Compound, Space group, Method, Result
BaZn2Ti2O7, Imm2, r2SCAN, first-neighbor distance r(Ti–O) 1.78 angstrom; first-neighbor distance r(Zn–O) 1.99 angstrom; first-neighbor distance r(Ba–O) 2.72 angstrom
InTa4Te8, F-43m, r2SCAN+rVV10, cohesive energy Ec 4.71 eV atom⁻¹; formation energy per atom including spin-orbit coupling -0.401 eV atom⁻¹